- C4H24F12N12Zr2 in P-1: r²SCAN (remark: doubtful: the cell may not be fully relaxed) unit-cell volume 560.5 Å³, number of atoms in the cell 54
- In$_2$GaAl$_2$Sb$_5$ in I$\bar{4}$m2, #119: OFR2 unit-cell volume 619.3 Å³, number of formula units Z 2
- Sc2ZrRu3 in Cmmm: r²SCAN unit-cell volume 199.7 Å³, number of atoms in the cell 12, volume per atom 16.64 Å³
- AlNO$_4$ in I$\bar{4}$, #82: r²SCAN+D4 unit-cell volume (12 atoms) 128.1 Å³
- Sc$_2$FeAl$_4$Ga$_2$ in I4/mmm, #139: vdW-DF-cx unit-cell volume 306.5 Å³, number of atoms in the cell 18, volume per atom 17.03 Å³
- SrPdF6 in Fm-3m: HSE12s unit-cell volume (Z = 4) 628.1 Å³
- CsSrCO3F in P-6m2: PBEsol unit-cell volume (Z = 1) 120.4 Å³
- C7H3Br2NO in P-1: r²SCAN+rVV10 unit-cell volume (Z = 4) 749.3 Å³
- Ru$_2$NiCu$_2$ in Immm, #71: SevenNet-0 (machine-learned potential) (remark: doubtful: it relaxed to a cell whose proportions differ from the given one's by over 8%) unit-cell volume (Z = 2) 125.4 Å³
- Ga$_5$P$_3$As$_2$ in C2, #5: r²SCAN unit-cell volume 423.6 Å³, number of atoms in the cell 20
- K$_2$TeS$_2$ in Cmc2$_1$, #36: r²SCAN unit-cell volume 593.0 Å³, number of formula units Z 4, volume per atom 29.65 Å³
- BaPdP in P63/mmc: PET-OMAD-S (machine-learned potential) unit-cell volume 141.9 Å³, number of atoms in the cell 6
- CdHg$_2$ZnTe$_4$ in P$\bar{4}$m2, #115: HSE06 unit-cell volume (8 atoms) 269.3 Å³
- Ca$_2$Sn$_3$Zn in P1, #1: HSE06 unit-cell volume (Z = 1) 159.1 Å³, volume per atom 26.52 Å³
- Sr$_2$AgCd in Fm$\bar{3}$m, #225: r²SCAN unit-cell volume (16 atoms) 500.5 Å³
- thiourea (CH4N2S) phase VI in Pnma: r²SCAN+D3(BJ)-ATM unit-cell volume 1007 Å³, number of formula units Z 12
- WTi$_2$VO$_8$ in Cmm2, #35: LDA (remark: doubtful) unit-cell volume 244.8 Å³, number of formula units Z 2
- TaNbWRu in F$\bar{4}$3m, #216: PBEsol unit-cell volume 255.3 Å³, number of formula units Z 4
- Cs$_3$BiAs$_6$Se$_{12}$ in P$\bar{3}$, #147: PET-OMat-S (machine-learned potential) unit-cell volume 774.5 Å³, number of formula units Z 1, volume per atom 35.20 Å³
- Mo$_4$C$_{15}$O$_4$N$_3$Cl$_8$ in Amm2, #38: r²SCAN+rVV10 unit-cell volume 947.9 Å³, number of atoms in the cell 68, volume per atom 13.94 Å³
- BaInAs in Pnma, #62: r²SCAN unit-cell volume 387.1 Å³, number of formula units Z 4
- BiSbSeTe$_2$ in P2/m, #10: HSE06+D3(BJ) unit-cell volume (Z = 2) 296.2 Å³
- NaAsS$_2$ in P2$_1$/c, #14: vdW-DF3-opt2 unit-cell volume (Z = 4) 364.5 Å³, volume per atom 22.78 Å³
- CsOsO3 in P-6m2: r²SCAN unit-cell volume 184.2 Å³, number of formula units Z 2